DFT results

Crystal  Symmetry  Method  Result
GaBP₂  P3m1, #156  PBEsol  lowest q = 0 optical phonon frequency ν_opt (minus sign if imaginary) 114.3 cm⁻¹
Al₂BAs₃  I4̄m2, #119  PBEsol  lowest q = 0 optical phonon frequency ν_opt (minus sign if imaginary) 80.48 cm⁻¹; mean κ_lat (T = 300 K) 38.69 W/mK; κ_L (⊥ c, 300 K) 44.97 W/mK; mean phonon thermal conductivity κ_ph at room temperature, excluding phonon-isotope scattering 39.06 W/mK